Simulation summary

compound  space group  method  B$_{0}$ [GPa]
RaSb2O6  P-31m  PET-MAD-S 1.6+D3(BJ) (machine-learned potential)  89